Q: What does DFT-r2SCAN give for NbRb3F8 (P6_3mc)?
A: The energy above the convex hull is 0.0 meV per atom, the E_coh is 4.62 eV/atom and the crystallographic density Dx is 4.02 g/cc.

Task: estimate the r2SCAN+rVV10 result for Sr2PtAu (Fm-3m).
Answer: shear modulus 24 GPa and Young's modulus of elasticity 63 GPa